DFT results

Within DFT (r2SCAN), Ti4Cr2SiC5 (P6_3/mmc, #194) is found to have a total magnetic moment of 3.90 μB/formula unit.

2H-vanadium ditelluride was studied in TM (remark: other calculations of this phase find no net moment), where its total magnetic moment equals 0.96 μB/formula unit.

Within DFT (r2SCAN), PbSn3 (P-4m2, #115) is found to have a total magnetic moment of 0.00 μB/formula unit.

Within r2SCAN+rVV10, (As4S4)(NH3)2 (C2, #5) is found to have a total magnetic moment of 0.00 μB/formula unit.

Within rev-vdW-DF2, Magnéli phase V5O9 is found to have a total magnetic moment of 7.0 μB/formula unit.

Within r2SCAN+rVV10, Cr3FeAl4 (P4/mmm) (remark: not the ground state) is found to have a total magnetic moment of 10.45 μB/formula unit.

Ca4AsCl5 (Cmmm, #65) was studied in DFT (r2SCAN), where its total magnetic moment equals 0.00 μB/formula unit.

Within v2-sregTM, Fe6AlGa (Amm2) (remark: another spin order may be lower) is found to have a total magnetic moment of 13.26 μB/formula unit.

Ni2C (Pbcn, #60) was studied in DFT (r2SCAN), where its total magnetic moment equals 0.00 μB/formula unit.

Within HISS, Y3IrO7 (Cmcm, #63) (remark: other calculations of this phase find no net moment) is found to have a total magnetic moment of 2.00 μB/formula unit.

Fe3Sb2 (P-6m2, #187) was studied in r2SCAN+rVV10, where its total magnetic moment equals 7.48 μB/formula unit.

Within DFT (r2SCAN), Ba2La2CoTe2O12 (R-3) is found to have a total magnetic moment of 0.00 μB/formula unit.

Within r2SCAN+rVV10, CuMgGe3N5 (P2_1, #4) is found to have a total magnetic moment of 0.00 μB/formula unit.

Within DFT (r2SCAN), Ca3Pd4Ge4 (Immm) is found to have a total magnetic moment of 0.00 μB/formula unit.

BaNiC2 (P4/mmm, #123) was studied in DFT (r2SCAN), where its total magnetic moment equals 0.00 μB/formula unit.

Ni2InGa (P-6m2, #187) was studied in DFT (r2SCAN), where its total magnetic moment equals 0.00 μB/formula unit.